DFT results

compound  symmetry  case  theory  remark  result
RbGaCr2O8  No. 12  Si substituting for Ga  r²SCAN with HSE06 band edges  further charges may be stable  zero phonon line (hole capture at charge 0) 2.52 eV; relaxation energy (hole capture at charge 0) 0.73 eV; mean phonon energy (hole capture at charge 0) 94 meV; lower bound on the Huang Rhys factor (hole capture at charge 0) 7.7; classical barrier to nonradiative capture (hole capture at charge 0) 1.10 eV; emission peak if radiative (hole capture at charge 0) 1.79 eV
MgZn7Se8  No. 216  Ti substituting for Mg  r²SCAN with HSE06 band edges  further charges may be stable  zero phonon line (hole capture at charge 0) 1.63 eV; relaxation energy (hole capture at charge 0) 0.34 eV; mean phonon energy (hole capture at charge 0) 24 meV; lower bound on the Huang Rhys factor (hole capture at charge 0) 14.2; classical barrier to nonradiative capture (hole capture at charge 0) 1.20 eV; emission peak if radiative (hole capture at charge 0) 1.29 eV
ScVO2(SeO3)2  No. 14  vanadium-on-Sc antisite  r²SCAN with HSE06 band edges  -  zero phonon line (electron capture at charge +1) 2.12 eV; relaxation energy (electron capture at charge +1) 0.71 eV; mean phonon energy (electron capture at charge +1) 76 meV; lower bound on the Huang Rhys factor (electron capture at charge +1) 9.4; classical barrier to nonradiative capture (electron capture at charge +1) 0.70 eV; emission peak if radiative (electron capture at charge +1) 1.41 eV
chalcopyrite CdSiP2  -  Co substituting for Cd  r²SCAN with HSE06 band edges  -  zero phonon line (hole capture at charge -1) 1.33 eV; relaxation energy (hole capture at charge -1) 0.20 eV; mean phonon energy (hole capture at charge -1) 30 meV; lower bound on the Huang Rhys factor (hole capture at charge -1) 6.7; classical barrier to nonradiative capture (hole capture at charge -1) 1.58 eV; emission peak if radiative (hole capture at charge -1) 1.13 eV
Ga5As3Se3  No. 25  vacancy on the As sublattice, at (x, y, z) = (0, 0.17, 0.76), Wyckoff 2g  r²SCAN+rVV10 with HSE06 band edges  further charges may be stable  zero phonon line (electron capture at charge +1) 0.96 eV; relaxation energy (electron capture at charge +1) 0.48 eV; mean phonon energy (electron capture at charge +1) 15 meV; lower bound on the Huang Rhys factor (electron capture at charge +1) 31.0; classical barrier to nonradiative capture (electron capture at charge +1) 0.12 eV; emission peak if radiative (electron capture at charge +1) 0.48 eV
6H-RbMgF3  -  vacancy on the Rb sublattice, 4f site at (1/3, 2/3, 0.1)  r²SCAN with HSE06 band edges  further charges may be stable  zero phonon line (electron capture at charge 0) 6.68 eV; relaxation energy (electron capture at charge 0) 2.46 eV; mean phonon energy (electron capture at charge 0) 57 meV; lower bound on the Huang Rhys factor (electron capture at charge 0) 43.2; classical barrier to nonradiative capture (electron capture at charge 0) 1.81 eV; emission peak if radiative (electron capture at charge 0) 4.22 eV
Rb2ZnH4  No. 62  interstitial Zn  r²SCAN with HSE06 band edges  -  zero phonon line (electron capture at charge +1) 2.81 eV; relaxation energy (electron capture at charge +1) 1.72 eV; mean phonon energy (electron capture at charge +1) 47 meV; classical barrier to nonradiative capture (electron capture at charge +1) 0.17 eV; emission peak if radiative (electron capture at charge +1) 1.09 eV; emission width at 300 K (electron capture at charge +1) 0.79 eV
perovskite LaScO3  -  N substituting for O, on the 8d position, fractional coordinates 0.2, 0.55, 0.7  r²SCAN with HSE06 band edges  -  zero phonon line (electron capture at charge 0) 3.73 eV
chalcopyrite MgGeAs2  -  Sb substituting for Ge  DD-RSH-CAM  -  zero phonon line (hole capture at charge 0) 1.49 eV; relaxation energy (hole capture at charge 0) 0.31 eV; mean phonon energy (hole capture at charge 0) 20 meV; lower bound on the Huang Rhys factor (hole capture at charge 0) 15.2; classical barrier to nonradiative capture (hole capture at charge 0) 1.14 eV; emission peak if radiative (hole capture at charge 0) 1.18 eV
ZnSe  -  Se-on-Zn antisite  DD-RSH-CAM  -  zero phonon line (electron capture at charge +1) 2.10 eV; relaxation energy (electron capture at charge +1) 0.54 eV; mean phonon energy (electron capture at charge +1) 23 meV; classical barrier to nonradiative capture (electron capture at charge +1) 1.11 eV; emission peak if radiative (electron capture at charge +1) 1.55 eV; emission width at 300 K (electron capture at charge +1) 0.41 eV
TiSn9O20  No. 12  interstitial Ti  r²SCAN with HSE06 band edges  further charges may be stable  zero phonon line (hole capture at charge +3) 2.36 eV
Ga2Te5  No. 36  vacancy on the Te sublattice, Wyckoff position 4a (0, 0.14, 0.57)  r²SCAN+rVV10 with HSE06 band edges  further charges may be stable  zero phonon line (hole capture at charge -2) 0.94 eV; relaxation energy (hole capture at charge -2) 0.49 eV; mean phonon energy (hole capture at charge -2) 8 meV; lower bound on the Huang Rhys factor (hole capture at charge -2) 60.7; classical barrier to nonradiative capture (hole capture at charge -2) 0.11 eV; emission peak if radiative (hole capture at charge -2) 0.45 eV
Zn3O(SO4)2  P21/m  interstitial Li  r²SCAN with HSE06 band edges  further charges may be stable  zero phonon line (hole capture at charge 0) 5.08 eV; relaxation energy (hole capture at charge 0) 2.41 eV; mean phonon energy (hole capture at charge 0) 47 meV; lower bound on the Huang Rhys factor (hole capture at charge 0) 50.9; classical barrier to nonradiative capture (hole capture at charge 0) 0.74 eV; emission peak if radiative (hole capture at charge 0) 2.67 eV
Ba2Ti4O9F2  C2/m  S on F's site  r²SCAN with HSE06 band edges  further charges may be stable  zero phonon line (hole capture at charge -1) 2.33 eV; relaxation energy (hole capture at charge -1) 0.90 eV; mean phonon energy (hole capture at charge -1) 58 meV; lower bound on the Huang Rhys factor (hole capture at charge -1) 15.6; classical barrier to nonradiative capture (hole capture at charge -1) 0.57 eV; emission peak if radiative (hole capture at charge -1) 1.44 eV
Na2PtH6  Fm-3m  Cd on Na's site  r²SCAN with HSE06 band edges  further charges may be stable  zero phonon line (hole capture at charge 0) 3.65 eV; relaxation energy (hole capture at charge 0) 0.97 eV; mean phonon energy (hole capture at charge 0) 40 meV; lower bound on the Huang Rhys factor (hole capture at charge 0) 24.6; classical barrier to nonradiative capture (hole capture at charge 0) 1.83 eV; emission peak if radiative (hole capture at charge 0) 2.67 eV
anatase TiO2  -  C interstitial  DD-RSH-CAM  further charges may be stable  zero phonon line (hole capture at charge +3) 3.59 eV; relaxation energy (hole capture at charge +3) 1.19 eV; mean phonon energy (hole capture at charge +3) 86 meV; lower bound on the Huang Rhys factor (hole capture at charge +3) 13.8; emission width at 300 K (hole capture at charge +3) 0.78 eV
Rb2Mg5As4  No. 63  Ge substituting for As, Wyckoff position 8f (0, 0.27, 0.1)  r²SCAN+rVV10 with HSE06 band edges  -  zero phonon line (electron capture at charge 0) 1.27 eV; relaxation energy (electron capture at charge 0) 0.26 eV; mean phonon energy (electron capture at charge 0) 32 meV; lower bound on the Huang Rhys factor (electron capture at charge 0) 8.1; classical barrier to nonradiative capture (electron capture at charge 0) 0.98 eV; emission peak if radiative (electron capture at charge 0) 1.01 eV
Ag2ZnGeSe4  No. 82  vacancy on the Ge sublattice  r²SCAN with HSE06 band edges  further charges may be stable  zero phonon line (electron capture at charge +1) 0.75 eV; relaxation energy (electron capture at charge +1) 0.64 eV
1T-SnSe2  P-3m1  Ga on Sn's site  r²SCAN+rVV10 with HSE06 band edges  -  zero phonon line (electron capture at charge 0) 0.78 eV; relaxation energy (electron capture at charge 0) 0.35 eV; mean phonon energy (electron capture at charge 0) 17 meV; lower bound on the Huang Rhys factor (electron capture at charge 0) 20.5; classical barrier to nonradiative capture (electron capture at charge 0) 0.13 eV; emission peak if radiative (electron capture at charge 0) 0.43 eV
Nd(IO3)3  No. 14  Eu substituting for Nd  r²SCAN with HSE06 band edges  -  zero phonon line (hole capture at charge -1) 3.21 eV; relaxation energy (hole capture at charge -1) 0.48 eV; mean phonon energy (hole capture at charge -1) 55 meV; lower bound on the Huang Rhys factor (hole capture at charge -1) 8.7; classical barrier to nonradiative capture (hole capture at charge -1) 3.85 eV; emission peak if radiative (hole capture at charge -1) 2.73 eV
rock salt PbTe  -  O substituting for Te  r²SCAN+rVV10 with HSE06 band edges  -  zero phonon line (hole capture at charge -2) 0.80 eV; relaxation energy (hole capture at charge -2) 0.40 eV; mean phonon energy (hole capture at charge -2) 10 meV; lower bound on the Huang Rhys factor (hole capture at charge -2) 40.2; classical barrier to nonradiative capture (hole capture at charge -2) 0.10 eV; emission peak if radiative (hole capture at charge -2) 0.40 eV
Ca2Al2O5  No. 46  N substituting for O, Wyckoff position 8c at (0.14, 0.06, 0.48)  r²SCAN with HSE06 band edges  further charges may be stable  zero phonon line (electron capture at charge 0) 3.28 eV; relaxation energy (electron capture at charge 0) 1.25 eV; mean phonon energy (electron capture at charge 0) 69 meV; lower bound on the Huang Rhys factor (electron capture at charge 0) 18.2; emission peak if radiative (electron capture at charge 0) 2.02 eV
La2Ti2O7  No. 4  F substituting for O, Wyckoff position 2a (0.4, 0.76, 0.06)  r²SCAN with HSE06 band edges  further charges may be stable  zero phonon line (hole capture at charge 0) 3.99 eV; relaxation energy (hole capture at charge 0) 0.76 eV; mean phonon energy (hole capture at charge 0) 78 meV; lower bound on the Huang Rhys factor (hole capture at charge 0) 9.7; classical barrier to nonradiative capture (hole capture at charge 0) 3.44 eV; emission peak if radiative (hole capture at charge 0) 3.23 eV
SrAu2O4  No. 88  interstitial Sr  r²SCAN with HSE06 band edges  further charges may be stable  zero phonon line (hole capture at charge +1) 2.27 eV; relaxation energy (hole capture at charge +1) 0.58 eV; mean phonon energy (hole capture at charge +1) 47 meV; classical barrier to nonradiative capture (hole capture at charge +1) 1.22 eV; emission peak if radiative (hole capture at charge +1) 1.68 eV; emission width at 300 K (hole capture at charge +1) 0.46 eV
leiteite ZnAs2O4  -  vacancy on the Zn sublattice  r²SCAN+rVV10 with HSE06 band edges  -  zero phonon line (electron capture at charge -1) 2.72 eV; relaxation energy (electron capture at charge -1) 0.88 eV; mean phonon energy (electron capture at charge -1) 69 meV; lower bound on the Huang Rhys factor (electron capture at charge -1) 12.9; classical barrier to nonradiative capture (electron capture at charge -1) 0.96 eV; emission peak if radiative (electron capture at charge -1) 1.84 eV
Cs5BiMo4O16  No. 15  F substituting for O, Wyckoff position 8f (0.2, 0.44, 0.49)  r²SCAN with HSE06 band edges  -  zero phonon line (hole capture at charge 0) 3.56 eV; relaxation energy (hole capture at charge 0) 1.73 eV; mean phonon energy (hole capture at charge 0) 55 meV; classical barrier to nonradiative capture (hole capture at charge 0) 0.49 eV; emission peak if radiative (hole capture at charge 0) 1.83 eV; emission width at 300 K (hole capture at charge 0) 0.82 eV
Zn2VN3  No. 36  vanadium-on-Zn antisite  r²SCAN with HSE06 band edges  further charges may be stable  zero phonon line (electron capture at charge +3) 1.26 eV; relaxation energy (electron capture at charge +3) 0.29 eV; mean phonon energy (electron capture at charge +3) 79 meV; lower bound on the Huang Rhys factor (electron capture at charge +3) 3.7; classical barrier to nonradiative capture (electron capture at charge +3) 0.80 eV; emission peak if radiative (electron capture at charge +3) 0.97 eV
ScTaO4  No. 30  vanadium substituting for Sc  r²SCAN with HSE06 band edges  further charges may be stable  zero phonon line (hole capture at charge 0) 2.88 eV; relaxation energy (hole capture at charge 0) 0.85 eV; mean phonon energy (hole capture at charge 0) 76 meV; lower bound on the Huang Rhys factor (hole capture at charge 0) 11.3; classical barrier to nonradiative capture (hole capture at charge 0) 1.21 eV; emission peak if radiative (hole capture at charge 0) 2.03 eV
ZnTe  No. 186  Te-on-Zn antisite, 2b position, fractional coordinates 1/3, 2/3, 0.75  r²SCAN+rVV10 with HSE06 band edges  further charges may be stable  zero phonon line (hole capture at charge -2) 1.36 eV; relaxation energy (hole capture at charge -2) 0.36 eV; mean phonon energy (hole capture at charge -2) 14 meV; lower bound on the Huang Rhys factor (hole capture at charge -2) 26.0; classical barrier to nonradiative capture (hole capture at charge -2) 0.70 eV; emission peak if radiative (hole capture at charge -2) 1.00 eV
Ba2BN2F  No. 62  N-on-B antisite  r²SCAN with HSE06 band edges  further charges may be stable  zero phonon line (electron capture at charge +2) 2.21 eV; classical barrier to nonradiative capture (electron capture at charge +2) 0.05 eV
SrLa2O4  No. 227  vacancy on the O sublattice  r²SCAN with HSE06 band edges  further charges may be stable  zero phonon line (hole capture at charge +1) 2.81 eV; relaxation energy (hole capture at charge +1) 0.77 eV; mean phonon energy (hole capture at charge +1) 43 meV; lower bound on the Huang Rhys factor (hole capture at charge +1) 17.7; classical barrier to nonradiative capture (hole capture at charge +1) 1.35 eV; emission peak if radiative (hole capture at charge +1) 2.04 eV
HfO2  No. 29  Ce substituting for Hf  hybrid DFT (HSE06)  -  zero phonon line (hole capture at charge -1) 3.39 eV; relaxation energy (hole capture at charge -1) 0.99 eV; mean phonon energy (hole capture at charge -1) 74 meV; lower bound on the Huang Rhys factor (hole capture at charge -1) 13.4; classical barrier to nonradiative capture (hole capture at charge -1) 1.45 eV; emission peak if radiative (hole capture at charge -1) 2.40 eV